AgIn$_8$ [I4/mmm, tetragonal], (1 1 0) surface, d$_{slab}$ = 13.9 Å by HSE03 => work function Φ 4.11 eV
Ti6RuFe [I4/mmm], (100) surface, 6.3 Å film by GGA-PBEsol => work function Φ 4.24 eV
Zr$_4$GaSi [I422, tetragonal], (1 0 1) surface, outermost layer Zr, subsurface Ga by r²SCAN => work function Φ 3.50 eV
Bi$_2$TeSe$_6$ [C2/m, monoclinic], (4 0 -1) surface by r2SCAN+D4 => work function Φ 5.17 eV